DFT results

r2SCAN run on intermetallic V2WFe (Pmma, orthorhombic) finished: net moment per formula unit = 0.6 μB
PBEsol run on intermetallic CoCu (P-6m2, hexagonal) finished: net moment per formula unit = 1.53 μB
PBEsol run on molybdenum vanadium telluride MoVTe4 (P-6m2, hexagonal) finished: net moment per formula unit = 0.87 μB
r2SCAN run on Sc3Si2Se (Pmmn, orthorhombic) finished: net moment per formula unit = 0.00 μB
r2SCAN run on silver scandium molybdenum oxide AgScMoO5 (C2/m, monoclinic) finished: net moment per formula unit = 0.00 μB
PBE run on intermetallic TiNiAl2 (Fm-3m, cubic) (remark: doubtful; another spin order may be lower) finished: net moment per formula unit = 1.29 μB
r2SCAN run on potassium iron oxide KFeO2 (I-42d, tetragonal) finished: net moment per formula unit = 0.00 μB
r2SCAN+U run on lanthanum vanadium oxide La2VO5 (P21/m, monoclinic) finished: net moment per formula unit = 0.00 μB
r2SCAN+rVV10 run on Cs2OsBr2F4 (Fmmm) finished: net moment per formula unit = 0.00 μB
r2SCAN run on intermetallic YPb3 (Pm-3m, cubic) finished: net moment per formula unit = 0.00 μB
r2SCAN run on manganese cobalt antimonide MnCoSb (R-3m, rhombohedral) finished: net moment per formula unit = 4.22 μB
r2SCAN+rVV10 run on Sc2ZrAs2Se2 (P63/mmc, hexagonal) finished: net moment per formula unit = 0.00 μB